Computed values

| compound | functional | remark | static relative permittivity |
|---|---|---|---|
| amorphous 51.5La2O3·48.5ZrO2 | r2SCAN | a learned potential made the glass | 24.466 |
| amorphous Ge27As19Se54 | r2SCAN | a learned potential made the glass | 11.356 |